r²SCAN+rVV10 gives Mn2TiTe6 [C2/m] (at 300 K) (remark: metallic, and in good metals electrons carry most of the heat; the lattice part leaves out scattering by electrons, so may be too high) a κL along a in a single 100 nm grain of 1.2 W/mK, a b-axis lattice thermal conductivity of a single 100 nm grain of 3.6 W/mK and an intragranular κ_lat along the c axis (grain size 100 nm) of 0.98 W/mK. DFT (r2SCAN) predicts that CaZrO3 [R-3c] has an electron effective mass for density of states calculations of 0.81 m0, a Nc at 300 K of 1.8e+19 cm⁻³, an energy separation to the next conduction band of 0.14 eV, a valence-band hole effective mass of 2.0 m0, a valence band DOS mass of 2.1 m0 and an effective density of states for holes at T = 300 K of 7.5e+19 cm⁻³. DFT (r2SCAN) gives In6PoO12 [No. 148] a CBM effective mass of 0.21 m0. r²SCAN+rVV10 gives Cs2KScBi2 [No. 72] a theoretical electronic band gap of 1.2 eV. DFT (r2SCAN) predicts that LaZn11 [No. 141] has an unscreened Drude plasma energy of 3.71 eV, a minimum Drude plasma frequency over polarization directions of 3.52 eV, a lowest plasmon energy of 12.34 eV, a plasmonic FOM (−Re ε/Im ε) at 633 nm of 0.21, a solar absorptance αs (opaque) of 32 % and a visible light transmission (VLT) through a 10 nm film of 10 %. DFT (PBEsol) predicts that Ta4V2C3 [No. 156] has a D(E) averaged from about 0.4 eV below to about 0.4 eV above EF of 0.430 states/eV per atom. DFT (r2SCAN) gives Ta3Zn3C [No. 227] a density of states at the Fermi energy including spin-orbit interaction of 0.32 per eV per atom and a cohesive energy Ec including the spin-orbit interaction of 5.34 eV per atom. PET-MAD-S 1.6+D3(BJ) (machine-learned potential) gives a sheet of BiSF [P3m1] (3 layers) a cleaving energy of 0.5 J/m^2. r²SCAN+U gives ordered CeBr0.5Cl2.5 [No. 6] an electric field gradient Vzz at Br of -7.19 ×10²¹ V/m², an EFG asymmetry parameter η at the Br site of 0.78, a magnitude of CQ(Br) of 53.7 MHz and a maximum bromine nuclear quadrupole resonance (NQR) frequency of 29.4 MHz. r²SCAN+U gives Tl3NpBr6 [No. 14] a n(Tl 6s) per atom summed over filled states of 2.0, a Tl 6s-band center vs. VBM (occupied states) of -4.31 eV, a n(Tl 6p) per atom summed over filled states of 0.7, a n(Np 6d) per atom summed over filled states of 1.7, a n(Np 5f) per atom summed over filled states of 4.2 and a Np 5f-band center vs. VBM (occupied states) of -0.39 eV. DFT (r2SCAN) gives V2WRu [No. 123] an electric field gradient Vzz at Ru of 6.55 ×10²¹ V/m², an EFG asymmetry parameter η at the Ru site of 0.00, a magnitude of CQ(Ru) of 72.9 MHz and a maximum ruthenium nuclear quadrupole resonance (NQR) frequency of 21.9 MHz. hybrid DFT (HSE06) predicts that interstitial Sr in perovskite SrHfS3 [Pnma] (remark: further charges may be stable) has an Ec − ε(2+/+) of 0.02 eV, an ε(+/0) − Ev of 2.32 eV and an Ec − ε(+/0) of 0.00 eV. DFT (r2SCAN) predicts that FrLuSe2 [No. 166] (under biaxial strain of +1.6% in the (10-10) plane) has a lowest zone-center optical phonon frequency (negative if imaginary) of 39.99 cm⁻¹, an ε∞ (isotropic average) of 5.240 and an orientationally averaged refractive index in the long-wavelength limit of 2.289. DFT (r2SCAN) predicts that AgHgAsO4 [No. 63] has a shear modulus of elasticity of 11 GPa and a Young's modulus of 31 GPa. DFT (r2SCAN) gives Ti2AgN [No. 59] a n(Ti 3d) per atom summed over filled states of 2.7, a barycentre of the filled part of the Ti 3d band referenced to the Fermi energy of -2.49 eV, a n(Ag 4d) per atom summed over filled states of 9.8, a barycentre of the filled part of the Ag 4d band referenced to the Fermi energy of -5.10 eV, a n(N 2p) per atom summed over filled states of 4.1 and a barycentre of the filled part of the N 2p band referenced to the Fermi energy of -5.74 eV. r²SCAN+U+rVV10 shifted to the HSE06 gap gives TlBiNiCl6 [No. 149] a long-wavelength limit of the optical refractive index n∞ of 1.96, an optical dielectric constant of 3.83, a 589 nm refractive index of 2.02, a static electronic birefringence of 0.035, a birefringence value (Δn) at λ = 589 nm of 0.037 and an Abbe's number of 21. r²SCAN with HSE06 band edges gives Cl_{S} in NaBS2 [No. 167] (crystallographic site 18e, x/a = 0.24, y/b = 0, z/c = 0.25) (remark: further charges may be stable) an unpaired electron number in the q = +1 state of 0.00 and an unpaired electron number in the q = 0 state of 1. DFT (r2SCAN) gives Nb2WMn [No. 123] a volume per atom of 16 Å³ per atom. DFT (r2SCAN) gives Ag2Te4O11 [P-1] an effective mass of holes at 9° to the b-axis of 5.5 m0, an effective mass of holes at an angle of 17° to [101] of 11 m0 and a hole effective mass at 26° from the a* axis of 20 m0. DFT (r2SCAN) gives SrRh2Sn2 [No. 129] an electric field gradient Vzz at Sr of 1.55 ×10²¹ V/m², an EFG asymmetry parameter η at the Sr site of 0.00, a magnitude of CQ(Sr) of 11.4 MHz and a maximum strontium nuclear quadrupole resonance (NQR) frequency of 1.90 MHz. DFT (r2SCAN) predicts that Mg4Ag5Bi [P4/mmm] has a closest Mg–Ag contact distance of 2.84 angstrom and a closest Ag–Bi contact distance of 3.23 angstrom. AM05 gives W8NbMo [No. 2] (under biaxial strain of -1.5% in the (001) plane) a theoretical electronic band gap of 0.0 eV. r²SCAN+rVV10 gives La8CoIr3 [No. 166] a local magnetic moment on Co of -0.08 μ_B. DFT (r2SCAN) predicts that La6PdZn5 [No. 65] has a n(Zn 3d) per atom summed over filled states of 9.9 and a barycentre of the filled part of the Zn 3d band referenced to the Fermi energy of -7.21 eV.